NiAl(001) film on GaAs(001) substrate, In on the Ga site at the interface, impurity sheet density 0.78×10¹⁴ cm⁻² / DFT-r2SCAN (remark: an idealized interface; this method failed its lab check on Si and Ge) / dopant energy at the interface relative to that in bulk GaAs: -0.09 eV / ΔφBn, doped minus clean interface: 0.00 eV
nitrogen replacing germanium or silicon at the interface of Ti5Si3(0001) on Si0.5Ge0.5(111), impurity sheet density 1.88×10¹⁴ cm⁻² / DFT-HSE06 (remark: another sort of site lies lower; the contact is strongly strained; the reference site may not be converged; a lone dopant may differ; an idealized interface; the same calculation in r2SCAN failed its lab check) / dopant energy at the interface relative to that in bulk Si0.5Ge0.5: -4.28 eV / dopant energy at the interface relative to that in bulk Ti5Si3: -3.60 eV / partition energy in Ti5Si3 relative to Si0.5Ge0.5: -0.69 eV